CrIn₂O₈Sb (Cmmm) by r²SCAN+U and HSE06 → strongest infrared line 322 cm-1, strongest infrared line's intensity 4799 km/mol, total infrared intensity 16010 km/mol, highest polar longitudinal frequency 835 cm-1